DFT results

* Ba₂CuO₂(CO₃) (I4̄2m, tetragonal): r2SCAN meta-GGA volume of the conventional unit cell 511.2 Å³, number of formula units Z 4
* Co3Ag3Sn2 (Pmm2): GGA-PBE volume of the conventional unit cell 131.6 Å³, number of formula units Z 1
* LuTi₂Ir₂ (I4/mmm, tetragonal): r2SCAN meta-GGA volume of the conventional unit cell (10 atoms) 188.5 Å³
* CoFeO(PO₄) (Pnma, orthorhombic): r2SCAN+U volume of the conventional unit cell 351.0 Å³, number of atoms in the cell 32
* Ta₂AgCl₁₂ (P1̄, triclinic): r2SCAN+D3(BJ) volume of the conventional unit cell 379.6 Å³, number of atoms in the cell 15
* simple cubic Sb: GGA-PBE (remark: doubtful) volume of the conventional unit cell (1 atom) 30.11 Å³
* Pb₃(B₃O₇)(NO₃) (Pnma, orthorhombic): rVV10 volume of the conventional unit cell (68 atoms) 941.1 Å³, volume per atom 13.84 Å³
* BaPbHfZrO₆ (Pmmm, orthorhombic): GGA-PBEsol volume of the conventional unit cell 143.1 Å³, number of formula units Z 1
* GaAl₅As₆ (Pmm2, orthorhombic): r2SCAN meta-GGA volume of the conventional unit cell (Z = 1) 274.3 Å³
* Sr2MgPt3Zn4 (P-4m2): r2SCAN meta-GGA volume of the conventional unit cell 200.4 Å³, number of atoms in the cell 10, volume per atom 20.04 Å³
* Sr₃La₂Sb₄ (Pc, monoclinic): HSE06 hybrid DFT volume of the conventional unit cell 633.2 Å³, number of formula units Z 2
* Hf₄BCS₂ (P2/m, monoclinic): r2SCAN meta-GGA volume of the conventional unit cell (Z = 1) 123.5 Å³, volume per atom 15.44 Å³
* CO₂ (Ima2, orthorhombic): MACE-MPA-0+D3(BJ) (machine-learned potential) volume of the conventional unit cell (Z = 8) 227.0 Å³, volume per atom 9.457 Å³
* Sc₆In₅S₁₁ (P3̄m1, trigonal): r2SCAN+rVV10 volume of the conventional unit cell 477.8 Å³, number of formula units Z 1, volume per atom 21.72 Å³
* LaPtAlSi₂ (I4mm, tetragonal): BLYP volume of the conventional unit cell 205.7 Å³, number of formula units Z 2
* AlGaS₃ (Pmm2, orthorhombic): PET-OMAD-S (machine-learned potential) volume of the conventional unit cell 212.7 Å³, number of atoms in the cell 10, volume per atom 21.27 Å³
* AgCoCl₃ (C2/c, monoclinic): r2SCAN+U+rVV10 volume of the conventional unit cell (40 atoms) 935.2 Å³, volume per atom 23.38 Å³
* ZnSc₂O (R3m, rhombohedral): r2SCAN meta-GGA volume of the conventional unit cell (hexagonal axes, Z = 3) 184.8 Å³
* Ir₂Ni (I4/mmm, tetragonal): PET-OMat-S (machine-learned potential) volume of the conventional unit cell (6 atoms) 80.12 Å³
* L10 FePt (P4/mmm, tetragonal): MEAM (force field) volume of the conventional unit cell 26.67 Å³, number of formula units Z 1, volume per atom 13.34 Å³
* CoMn₂F₆ (P2/m, monoclinic): r2SCAN+U volume of the conventional unit cell (Z = 2) 225.9 Å³
* GaBiS (C2/m): rVV10 volume of the conventional unit cell (12 atoms) 334.3 Å³
* zinc-blende InBi: PET-OMat-S (machine-learned potential) volume of the conventional unit cell (Z = 4) 323.3 Å³, volume per atom 40.41 Å³
* Sr₄FeCu₂ZnGe₄ (P3m1, trigonal): r2SCAN meta-GGA volume of the conventional unit cell 287.5 Å³, number of atoms in the cell 12
* Al₅N₂SbP₂ (Cm, monoclinic): HISS volume of the conventional unit cell (Z = 2) 331.5 Å³
* 6R-TaSe₂: HSE06+D3(BJ) volume of the conventional unit cell (hexagonal axes) 363.0 Å³, number of atoms in the cell 18
* Hf5Ir4Co (P4/mmm): GGA-PBEsol (remark: not the ground state) volume of the conventional unit cell (10 atoms) 168.1 Å³
* Zr₄AgZn (P4/mmm, tetragonal): SevenNet-0 (machine-learned potential) volume of the conventional unit cell (Z = 1) 127.9 Å³, volume per atom 21.32 Å³
* CoPtGeSi (Pmm2): GGA-PBE volume of the conventional unit cell 55.76 Å³, number of atoms in the cell 4
* CuGa₃O₅ (C2/m, monoclinic): r2SCAN meta-GGA volume of the conventional unit cell 390.2 Å³, number of formula units Z 4, volume per atom 10.84 Å³
* GdAuO₃ (Pbcm, orthorhombic): r2SCAN meta-GGA volume of the conventional unit cell (20 atoms) 275.4 Å³
* Nb₂NiPd₉ (P4/mmm, tetragonal): r2SCAN meta-GGA volume of the conventional unit cell (Z = 1) 179.2 Å³